Computed values

Within r²SCAN+rVV10, CsK4AuBi2 (P63/mmc) is found to have a magnitude of the Bi quadrupole coupling constant of 374 MHz and a highest nuclear quadrupole resonance frequency of bismuth of 62.3 MHz.
Pd3CuS (No. 4) was studied in r²SCAN, where its magnitude of the S quadrupole coupling constant equals 7.59 MHz and its highest nuclear quadrupole resonance frequency of sulfur equals 3.96 MHz.
Within r²SCAN, Zr6CoNi (No. 38) is found to have a magnitude of the Ni quadrupole coupling constant of 24.2 MHz and a highest nuclear quadrupole resonance frequency of nickel of 12.2 MHz.
Within r²SCAN, K2BaNb2O7 (I4/mmm) is found to have a magnitude of the Ba quadrupole coupling constant of 16.8 MHz, a highest nuclear quadrupole resonance frequency of barium of 8.39 MHz, an electric field gradient (EFG) V_zz at niobium nuclei of -6.26 ×10²¹ V/m², an EFG asymmetry (Nb) of 0.00, a magnitude of the Nb quadrupole coupling constant of 48.5 MHz and a highest nuclear quadrupole resonance frequency of niobium of 8.08 MHz.